r²SCAN predicts that tetragonal Ca1 N2 Re1 [P4/mmm] has a unit cell volume of 49.52 Å³ and a number of formula units Z of 1.
r2SCAN+rVV10 predicts that rhombohedral graphite (C) [R-3m] has a volume of the conventional unit cell (hexagonal axes, 6 atoms) of 52.44 Å³ and a volume per atom of 8.740 Å³.
r²SCAN gives monoclinic Al1 K5 O4 [P21/c] a unit-cell volume of 746.8 Å³ and a number of formula units Z of 4.
HSE12s gives hexagonal Al3 Cu2 La1 [P6/mmm] a volume of the unit cell (6 atoms) of 107.5 Å³.
vdW-DF3-opt1 predicts that hexagonal C1 Si1 Zr2 [P63/mmc] has a cell volume V of 127.7 Å³ and a number of atoms in the cell of 8.
PBE gives tetragonal H5 Li1 Nd1 Rb2 [P4/nmm] a unit cell volume of 316.6 Å³, a number of formula units Z of 2 and a volume per atom of 17.59 Å³.
r²SCAN predicts that PdHfO3 [R-3] has a cell volume V (hexagonal axes, Z = 6) of 375.3 Å³ and a volume per atom of 12.51 Å³.
PBEsol gives beta-LiAl [Fd-3m] (remark: doubtful) a unit cell volume (Z = 8) of 252.5 Å³.
r2SCAN+U predicts that monoclinic Cu1 Mg5 O6 [C2] has a unit cell volume of 673.2 Å³, a number of atoms in the cell of 72 and a volume per atom of 9.350 Å³.
PBEsol gives monoclinic Co1 Ni3 Si4 Ti4 [Pm] a conventional cell volume of 153.1 Å³ and a number of atoms in the cell of 12.
r²SCAN gives cubic F6 Rh1 Tl2 [Fm-3m] a conventional cell volume (36 atoms) of 606.9 Å³.
SevenNet-0 (machine-learned potential) predicts that Sr3Ta2O8 [R-3m] has a unit cell volume (hexagonal axes, 39 atoms) of 637.1 Å³.
LDA gives cubic perovskite BaRuO3 [Pm-3m] (remark: doubtful) a unit cell volume of 61.61 Å³, a number of formula units Z of 1 and a volume per atom of 12.32 Å³.
MACE-MPA-0 (machine-learned potential) predicts that orthorhombic As1 Ga3 In1 Sb3 [Amm2] has a volume of the unit cell of 476.5 Å³, a number of formula units Z of 2 and a volume per atom of 29.78 Å³.
PBEsol predicts that hexagonal C2 Zr1 [P6/mmm] has a cell volume of 28.23 Å³ and a number of formula units Z of 1.
r2SCAN+D3 gives orthorhombic Ar1 Cl2 [Ibam] a unit cell volume (Z = 4) of 418.7 Å³.